DFT results

formula & symmetry & functional & unit cell volume (48 atoms) [Å³] \\
\hline
Zr2Cd3Ga & Fmmm & r2SCAN & 977.3 \\